K3MgZn2As3O12 (C2)
functional: r²SCAN
KMgAsO4–KZnAsO4 mixing energy (I-4 endmembers as reference): 0.034 meV atom⁻¹